When a Lu2 Se4 Zn1(111) slab in Fd3̄m (slab: large) is calculated with the study of adsorption in HSE06+D4 (starting from r²SCAN's structures), the E_ads of CO (HSE06+D4) is -0.75 eV. When the (100) surface of Cu2InAlTe4 in I-4 is calculated with the study of adsorption in HSE06+D4 (starting from r²SCAN's structures), the E_ads of CO (HSE06+D4) is -0.69 eV. We ran the study of adsorption in HSE06+D4 (starting from r²SCAN's structures) on a Ni(C₄H₆N₈)(N₃)₂(111) slab in P1̄ and found that its E_ads of CO (HSE06+D4) is -0.01 eV.